Computed values

compound  symmetry  functional  result
LiGa2  R-3m  DFT-r2SCAN  conventional cell volume (hexagonal axes, 18 atoms) 305.1 Å³
Ga7P5As2  No. 160  DFT-PBE  conventional cell volume (hexagonal axes) 908.5 Å³; number of atoms in the cell 42; volume per atom 21.63 Å³